* TaRu2Al3 in P4mm: r²SCAN cell volume V (6 atoms) 86.33 Å³, volume per atom 14.39 Å³
* LiBa2TiO6 in Fm-3m: GGA-PBEsol cell volume (Z = 4) 522.3 Å³
* S-MgCuAl2: PET-MAD-S 1.6 (machine-learned potential) cell volume V (Z = 4) 258.9 Å³
* Na2PbSeBr2 in I4/mmm: optB86b-vdW unit-cell volume (12 atoms) 333.6 Å³, volume per atom 27.80 Å³
* BaPdAl2O5 in C2: r²SCAN conventional cell volume 2098 Å³, number of formula units Z 16
* body-centered cubic Rb: AM05 cell volume V 182.8 Å³, number of atoms in the cell 2
* Fe2PdNi9 in P4/mmm: GGA-PBEsol unit cell volume (12 atoms) 130.7 Å³
* Zn2SSe in Pmc2_1: GGA-PBEsol volume of the conventional unit cell 165.9 Å³, number of formula units Z 2